Simulation summary

## tetragonal VCrTeO6 [P4_2nm, no. 102]
r2SCAN+U results
cell volume (18 atoms): 190.3 Å³

## La3Au2Ge4 [C2/m]
r2SCAN meta-GGA results
cell volume: 431.1 Å³
number of formula units Z: 2

## tetragonal Sc2Bi2La2Sr3O7 [I4/mmm, no. 139]
r2SCAN meta-GGA results
cell volume (Z = 2): 631.4 Å³
volume per atom: 19.73 Å³

## tetragonal Al6RhNi3Nb2 [I4mm, no. 107]
r2SCAN meta-GGA results
cell volume (24 atoms): 327.2 Å³

## orthorhombic Ga2Ni3Y [Cmmm, no. 65]
r2SCAN meta-GGA results
cell volume (12 atoms): 174.7 Å³
volume per atom: 14.56 Å³

## CaTi2SnO6 [Pmc21]
r2SCAN meta-GGA results
cell volume: 239.0 Å³
number of atoms in the cell: 20

## hexagonal Hf4SbAs2P [P-6m2, no. 187]
DFT (PBEsol) results
cell volume (8 atoms): 158.1 Å³

## monoclinic Ni2PtIrCo4Si8 [Cm, no. 8]
PET-OMat-S (machine-learned potential) results
cell volume: 406.6 Å³
number of atoms in the cell: 32
volume per atom: 12.71 Å³